Calculated properties

At the r²SCAN level, Zr3Rh3Al (space group Cmcm, no. 63) shows a total spin moment of 0.00 μB/formula unit. At the r²SCAN level, Mg2In (space group P-62m, no. 189) shows a magnetic moment of 0.00 μB per formula unit. At the r²SCAN level, PON (space group P32, no. 145) shows a total spin moment of 0.00 μB/formula unit. At the r2SCAN+U level, Mn2CrF6 (space group P42/mnm) shows a total spin moment of 0.00 μB/formula unit. At the SCAN level, K2AgMnF6 (space group Fm-3m, no. 225) (remark: another spin order may be lower) shows a magnetic moment of 4.0 μB per formula unit. At the r2SCANh level, LiSi6N4 (space group Cc) shows a total magnetic moment of 0.00 μB per formula unit. At the PBE level, zinc-blende VN (space group F-43m) (remark: not the ground state) shows a magnetic moment per formula unit of 0.72 μB. According to r2SCAN+rVV10, Zr2CoNiPb2 (space group P-4m2, no. 115) (remark: another spin order may be lower) has a net magnetic moment of 0.92 μB/formula unit. At the r²SCAN level, HfPtGe (space group P63mc) shows a magnetic moment per formula unit of 0.00 μB. According to r²SCAN, ZnAlON (space group Pca21, no. 29) has a net magnetic moment of 0.00 μB per formula unit. According to PBEsol, Co2Ag2Cu3 (space group C2/m, no. 12) (remark: another spin order may be lower) has a net magnetic moment per f.u. of 3.25 μB. According to r2SCAN+SOC, NbTiFe (space group Imma, no. 74) (remark: doubtful; another spin order may be lower) has a total spin moment of 1.1 μB/formula unit. According to r²SCAN, Li2EuAs2 (space group I4/mmm, no. 139) has a magnetic moment per formula unit of 6.97 μB. According to r2SCAN+D4, CdI2-type GeTe2 has a magnetic moment per formula unit of 0.00 μB. At the PBE+U level, Mg4Ni6O13 (space group Fmm2) shows a magnetic moment per formula unit of 0.00 μB. According to r²SCAN, EuZn (space group P4/mmm, no. 123) has a net moment of 0.00 μB/formula unit. According to r2SCAN+U, CaMgFe2Ti2(PO4)6 (space group R3, no. 146) has a magnetic moment of 0.00 μB per formula unit. According to r²SCAN, defect chalcopyrite ZnIn2Se4 has a magnetic moment per formula unit of 0.00 μB. At the r2SCAN+U level, Cu3B7O13 (space group F-43c, no. 219) (remark: the magnetic order is undecided) shows a total magnetic moment of 2.00 μB/formula unit. According to r2SCAN+U, Cs8TaMo3O16 (space group P-1) (remark: the magnetic order is undecided) has a magnetic moment of 1.00 μB per formula unit. At the r2SCAN+rVV10 level, Sb4As2Te3 (space group P-3m1, no. 164) shows a magnetic moment per formula unit of 0.00 μB. At the HSE06 level, Li2AgAs (space group F-43m, no. 216) shows a total magnetic moment of 0.00 μB per formula unit. At the optB86b-vdW level, SiBr3 (space group R-3) shows a net magnetic moment of 0.00 μB/formula unit. At the r²SCAN level, Li6B3Sb (space group C2/m, no. 12) shows a total magnetic moment of 0.00 μB per formula unit. At the BEEF-vdW level, Cr2Ni3AuPd2 (space group Fmmm, no. 69) (remark: another spin order may be lower) shows a magnetic moment per formula unit of 5.62 μB. At the PBEsol level, Co2MnFe (space group P4/mmm) shows a net moment of 8.83 μB/formula unit. At the PBE level, Fe4O3S3 (space group R32, no. 155) (remark: not the ground state; doubtful: the run may have ended in a false, metastable or unconverged electronic or spin state) shows a magnetic moment of 10.06 μB/formula unit. According to r2SCAN+rVV10, Mg3VN2Se2 (space group Pca21) has a total spin moment of 0.00 μB per formula unit. At the r²SCAN level, Tc2FeSi (space group Fm-3m, no. 225) shows a net moment of 0.00 μB/formula unit. At the PBEsol level, Tm4GaTe3 (space group P2/c, no. 13) (remark: 4f moments left out) shows a total magnetic moment of 0.00 μB per formula unit. According to r2SCAN+U, InCrF4 (space group C2/c, no. 15) has a total magnetic moment of 0.00 μB/formula unit. According to r2SCAN+rVV10, NaLi2MoO4 (space group I-42m, no. 121) (remark: another spin order may be lower) has a total magnetic moment of 1.00 μB per formula unit.